Calculated properties

r2SCAN gives Al3Mg2S8Ti [R-3m] a Mg-projected mean phonon frequency of 269 cm^-1, an Al-projected mean phonon frequency of 265 cm^-1, a Ti-projected mean phonon frequency of 214 cm^-1 and a S-projected mean phonon frequency of 257 cm^-1.
r2SCAN gives Fe2ScSi2 [Pbcm] a ⟨ω_ph⟩ of 273 cm^-1, a θ_D (from mean phonon frequency) of 524 K, a largest phonon band gap of 8 cm^-1, a zero-point energy (ZPE) of 50.8 meV per atom and a heat capacity per unit mass at constant volume and 298 K of 0.503 J/(g K).
r²SCAN+U gives VMoO2 [Pc] a V-projected mean phonon frequency of 276 cm^-1, a Mo-projected mean phonon frequency of 149 cm^-1 and an O-projected mean phonon frequency of 454 cm^-1.
r²SCAN+rVV10 predicts that CaF12Nb2 [C2] has a Ca-projected mean phonon frequency of 228 cm^-1, a Nb-projected mean phonon frequency of 265 cm^-1 and a F-projected mean phonon frequency of 303 cm^-1.
r²SCAN+U gives Ca2O8W3 [Cm] a Ca-projected mean phonon frequency of 232 cm^-1, a W-projected mean phonon frequency of 200 cm^-1 and an O-projected mean phonon frequency of 470 cm^-1.
r2SCAN predicts that Ga2Se4Zn [P-42m] has a Zn-projected mean phonon frequency of 146 cm^-1, a Ga-projected mean phonon frequency of 175 cm^-1 and a Se-projected mean phonon frequency of 154 cm^-1.
r2SCAN predicts that cubic FeSbV has a V-projected mean phonon frequency of 204 cm^-1, a Fe-projected mean phonon frequency of 227 cm^-1 and a Sb-projected mean phonon frequency of 153 cm^-1.
r²SCAN+rVV10 predicts that CuMnTe3Y [Cmcm] has an Y-projected mean phonon frequency of 127 cm^-1, a Cu-projected mean phonon frequency of 127 cm^-1, a Mn-projected mean phonon frequency of 134 cm^-1 and a Te-projected mean phonon frequency of 101 cm^-1.